* SrCaO4(001) surface in C2/m, top layer O, then Sr, from the bulk band edges: HSE valence band maximum below the vacuum level 5.12 eV
* EuIn2As2 in P63/mmc: r²SCAN+rVV10 volume-normalized absorption cross section of a small nanosphere in water (400–700 nm) 4.5 μm²/μm³, volume-normalized absorption cross section of a small nanosphere in water (700–1350 nm) 2.8 μm²/μm³
* Ba2AlTaO6 in R-3m: r²SCAN modulus of rigidity (G) 71.3 GPa, Young modulus 183 GPa, lateral contraction ratio ν 0.28, volumetric mass density 7.14 g/cm³, modulus of hydrostatic compression 141 GPa, universal anisotropy index A^U 0.49
* SnZrSc6 in P4/mmm: r²SCAN net magnetic moment μ 0.00 μ_B/atom
* UScK2Te4 in P2/m: r²SCAN+rVV10 conduction-band effective mass along b 0.28 mₑ, m_e* at 23° from the (100) plane normal 0.79 mₑ, effective electron mass at 23° to the c direction 1.5 mₑ
* Sr3In2O5Se in P4/mmm: mTASK effective mass of electrons 0.25 mₑ
* Au3Ge2Sb2 in C2/m: r²SCAN plasma frequency 5.89 eV, Fermi-surface rms average of v_F 9.31 ×10⁵ m/s, ρ_0λ product 14.0 ×10⁻¹⁶ Ω m², minimum plasma energy ħω_p 4.08 eV, maximum plasma energy ħω_p 7.43 eV, ρ × λ (best axis) 9.80 ×10⁻¹⁶ Ω m²
* Y3BiO7 in P-1, Fe on Bi's site, site 1b at 0 0 0.5, in equilibrium with the phases into which the crystal would decompose: r²SCAN with HSE06 band edges formation energy for E_F in the middle of the band gap 1.07 eV
* AgTbBaTe3 in Cmcm: r²SCAN+rVV10 mean Ag on-site force constant 55 N/m, mean Ba on-site force constant 51 N/m, mean Tb on-site force constant 86 N/m, mean Te on-site force constant 84 N/m
* Y8ZrN11 in P4mm: r²SCAN volumetric mass density 5.33 g/cm³, energy relative to competing phases 95 meV/atom, E_coh 6.26 eV/atom, Fermi-level density of states 0.10 per eV per atom
* AlInNSb in Pmc2_1: PET-OMAD-S (machine-learned potential) (remark: without LO-TO splitting) highest phonon wavenumber at q = 0 (without LO–TO splitting) 748 cm^-1
* La12MgNi6 in Im-3: r²SCAN electric field gradient V_zz at La -6.61 ×10²¹ V/m², quadrupole asymmetry parameter for lanthanum 0.26, absolute value of the nuclear quadrupole coupling constant of lanthanum 32.9 MHz, frequency of the uppermost La NQR line 7.01 MHz, electric field gradient V_zz at Mg 0.00 ×10²¹ V/m², electric field gradient V_zz at Ni 6.71 ×10²¹ V/m²
* FeThH6 in R-3m, neutral antisite Fe on the Th sublattice (Fe_Th), supercell size: 32 atoms: HSE mean outward NN displacement Δr around the defect 0.047 Å, maximum host-atom displacement 1.234 Å
* Al5Co6W in Cmmm, spin-unpolarized: GGA-PBEsol density of states within about 0.4 eV of the Fermi energy 0.800 states/eV per atom, energy relative to the ferromagnetically initialized state 21.65 meV per Co atom
* BiSrRbBr6 in P-31c: r²SCAN+rVV10 convex hull distance ΔE_hull 38 meV/atom, E_coh 3.18 eV/atom, volumetric mass density 4.01 g/cm³, formation energy with SOC -1.557 eV/atom
* AmLi2Br6 in P-31m: r²SCAN+rVV10 Am 6d orbital occupancy per atom 2.2, Am 5f orbital occupancy per atom 6.1, occupied Am 5f band center relative to the valence band maximum -1.32 eV, Br 4p orbital occupancy per atom 5.3, occupied Br 4p band center relative to the valence band maximum -1.68 eV